According to DFT (PBE), CdAlInO4 [Imma] has a conventional cell volume of 352.0 Å³ and a number of atoms in the cell of 28.

At the rev-vdW-DF2 level, monoclinic Sn₃GeO₈ [P2, #3] shows a conventional cell volume (12 atoms) of 140.7 Å³ and a volume per atom of 11.73 Å³.

At the rev-vdW-DF2 level, trigonal ZrPtS₃Te [P3m1, #156] (remark: doubtful: it relaxed to a cell whose proportions differ from the given one's by over 8%) shows a conventional cell volume (Z = 1) of 135.7 Å³.

According to r2SCAN meta-GGA, orthorhombic UAl₄ [Cmmm, #65] has a conventional cell volume (20 atoms) of 376.8 Å³.

At the r2SCAN+rVV10 level, monoclinic MoSeBr₃ [C2/m, #12] shows a conventional cell volume of 527.8 Å³ and a number of atoms in the cell of 20.

According to rMS-RPBEl, In3Al2As2Sb3 [R3m] has a conventional cell volume (hexagonal axes) of 923.2 Å³ and a number of formula units Z of 3.

According to r2SCAN+rVV10, cubic V₆WSi [Pm3̄, #200] has a conventional cell volume (Z = 1) of 107.0 Å³.

At the mBEEF level, La6Al2CO [Fm-3m] shows a conventional cell volume of 1063 Å³ and a number of atoms in the cell of 40.